formula & symmetry & functional & density [g/cm³] \\
\hline
CoCs3Cl5 & I4/mcm, #140 & r2SCAN+U & 3.37 \\